Computed values

* HfTiW2O8 (P1): DFT-PBE conventional cell volume 129.2 Å³, number of formula units Z 1
* fluorite-type AuGa2: DFT (LDA) conventional cell volume (12 atoms) 218.3 Å³
* yttrium gallium aluminum nitride (Y3GaAl2N6) (P3m1, trigonal): M06-SX conventional cell volume (12 atoms) 171.8 Å³, volume per atom 14.32 Å³
* intermetallic Ag3Au (P63/mmc, hexagonal): DFT-PBEsol conventional cell volume (8 atoms) 134.1 Å³
* magnesium cadmium zinc sulfide (MgCd4Zn3S8) (P3m1, trigonal): DFT-HSE06 conventional cell volume (16 atoms) 368.4 Å³, volume per atom 23.03 Å³
* indium vanadate-III: vdW-DF3-opt2 conventional cell volume (24 atoms) 327.1 Å³, volume per atom 13.63 Å³
* Ba2Cu2O3 (C2/m): MACE-MPA-0+D3(BJ) (machine-learned potential) conventional cell volume (14 atoms) 296.2 Å³
* strontium zinc silicide (Sr3Zn4Si2) (C2/m, monoclinic): PET-OMat-S (machine-learned potential) conventional cell volume (18 atoms) 447.0 Å³
* brucite magnesium dihydroxide: DFT-HSE06 conventional cell volume (5 atoms) 41.25 Å³
* VW2C2N (Amm2): SOGGA conventional cell volume (12 atoms) 116.0 Å³
* intermetallic Zr4NiGa (I422, tetragonal): r2SCAN+rVV10 conventional cell volume 229.4 Å³, number of atoms in the cell 12
* Ni2AgCu5 (Pmm2): DFT-PBEsol conventional cell volume (8 atoms) 93.85 Å³
* LiSbTe2 (R-3m): DFT-PBE conventional cell volume (hexagonal axes) 345.2 Å³, number of atoms in the cell 12
* sodium strontium lead chloride (Na2SrPbCl6) (R3, rhombohedral): DFT-r2SCAN conventional cell volume (hexagonal axes, Z = 3) 857.3 Å³
* silver copper chloride (Ag6CuCl12) (P-1, triclinic): r2SCAN+U+rVV10 conventional cell volume (19 atoms) 441.2 Å³
* copper scandium aluminum oxide (Cu2ScAlO4) (C2/m, monoclinic): SevenNet-l3i5 (machine-learned potential) conventional cell volume (Z = 2) 186.3 Å³, volume per atom 11.64 Å³
* tungsten aluminum gallium sulfide (W2AlGaS8) (Cm, monoclinic): HSE12s conventional cell volume 457.2 Å³, number of atoms in the cell 24
* intermetallic V4Mn (I4/m, tetragonal): r2SCAN+rVV10 conventional cell volume 124.7 Å³, number of formula units Z 2, volume per atom 12.47 Å³
* intermetallic Pt5Sn (C2/m, monoclinic): DFT-PBEsol conventional cell volume (12 atoms) 188.7 Å³, volume per atom 15.73 Å³
* Ir7Ni2 (P-31m): DFT-PBEsol conventional cell volume (Z = 1) 120.4 Å³
* intermetallic Nb5Au (Cmmm, orthorhombic): DFT-r2SCAN conventional cell volume (Z = 2) 213.2 Å³, volume per atom 17.77 Å³
* ordered CdSe0.25S0.75 (P-43m, cubic): DFT-PBE conventional cell volume (8 atoms) 215.9 Å³
* zinc nickel oxide (Zn2Ni11O13) (Immm, orthorhombic): r2SCAN+U conventional cell volume 480.5 Å³, number of formula units Z 2
* W3Ag (Pm-3m): EAM (force field) conventional cell volume (4 atoms) 70.40 Å³
* Ag2GeBr4 (Fdd2, orthorhombic): r2SCAN+rVV10 conventional cell volume 1505 Å³, number of formula units Z 8
* yttrium gallium germanide (YGa2Ge2) (I4/mmm, tetragonal): DFT-HSE06 conventional cell volume 204.5 Å³, number of formula units Z 2
* mercury iron fluoride (HgFeF5) (Immm, orthorhombic): DFT-r2SCAN conventional cell volume 211.4 Å³, number of atoms in the cell 14
* zirconium chromium boride (Zr2CrB2) (P4/mbm, tetragonal): PET-OMat-S (machine-learned potential) (remark: not the ground state) conventional cell volume (Z = 2) 131.2 Å³
* intermetallic CaScMgPt2 (I-4m2, tetragonal): DFT-r2SCAN conventional cell volume 213.7 Å³, number of formula units Z 2, volume per atom 21.37 Å³
* Zr6CO5 (P4/mmm): DFT-PBEsol conventional cell volume 151.4 Å³, number of atoms in the cell 12
* intermetallic TaIr2 (Cmcm, orthorhombic): PET-OMat-S (machine-learned potential) conventional cell volume 187.1 Å³, number of atoms in the cell 12
* L12 ScIn3: MACE-MPA-0 (machine-learned potential) conventional cell volume 93.33 Å³, number of formula units Z 1, volume per atom 23.33 Å³